1. Nb2MoO8 (No. 1): r2SCAN (remark: signs depend on the cell's orientation) second-harmonic coefficient (d32) 0.44 pm/V, second-harmonic coefficient (d14) 0.13 pm/V, second-harmonic coefficient (d12) -0.06 pm/V, second-harmonic coefficient (d31) -0.03 pm/V
2. Si0.79Mg0.21O1.79 glass: r2SCAN (remark: a learned potential made the glass) static dielectric constant 4.928